Computed values

Calculations on Nb₂Se₃ (space group P2₁/m) with PET-OMAD-S (machine-learned potential) yield a unit cell volume of 196.4 Å³ and a number of atoms in the cell of 10.

With r2SCAN+rVV10, we obtain for half-Heusler ZrRhBi a unit cell volume of 260.2 Å³, a number of atoms in the cell of 12 and a volume per atom of 21.68 Å³.

With PBE+D3(BJ), we obtain for ZrPCl (space group P3m1) a unit cell volume of 68.29 Å³, a number of formula units Z of 1 and a volume per atom of 22.76 Å³.

With r2SCAN, we obtain for LiGaSi2O6 (space group C222) a unit cell volume of 267.9 Å³, a number of atoms in the cell of 20 and a volume per atom of 13.40 Å³.

Calculations on Cd₄S₂SeTe (space group P3m1) with Stillinger-Weber (force field) yield a unit cell volume of 221.0 Å³, a number of formula units Z of 1 and a volume per atom of 27.62 Å³.

With LDA, we obtain for rock-salt PbTe (space group Fm-3m) a unit cell volume of 256.3 Å³ and a number of atoms in the cell of 8.

Calculations on Sc4TaN5 (space group C2/m) with r2SCAN yield a unit cell volume of 221.4 Å³ and a number of atoms in the cell of 20.

Calculations on CdZnTe₂ (space group I4̄2d) with r2SCANh yield a unit cell volume of 506.1 Å³ and a number of formula units Z of 4.

With r2SCAN+rVV10, we obtain for Bi₃Se₄Br (space group C2/m) a unit cell volume of 921.3 Å³, a number of atoms in the cell of 32 and a volume per atom of 28.79 Å³.

With PET-OMat-S (machine-learned potential), we obtain for TiCo₂CuAl₂ (space group Amm2) a unit cell volume of 152.1 Å³ and a number of formula units Z of 2.

With r2SCAN, we obtain for La₄Sc₄PS₁₀Cl (space group P1) a unit cell volume (Z = 2) of 924.4 Å³ and a volume per atom of 23.11 Å³.

With revTPSS, we obtain for sodium tetrathiotantalate (Na₃TaS₄) (space group I4̄3m) a unit cell volume of 364.0 Å³ and a number of formula units Z of 2.

With r2SCAN, we obtain for Ca₃Au₆Zn₅ (space group Pmmn) a unit cell volume of 541.5 Å³ and a number of atoms in the cell of 28.

Calculations on zinc-blende GaSb (space group F-43m) with vdW-DF-C09 yield a unit cell volume (Z = 4) of 234.6 Å³.

Calculations on PbMgSnTe3 (space group Imm2) with HSEsol yield a unit cell volume of 362.2 Å³ and a number of formula units Z of 2.

Calculations on YCu₂Ga₅ (space group Immm) with r2SCAN yield a unit cell volume (16 atoms) of 266.1 Å³ and a volume per atom of 16.63 Å³.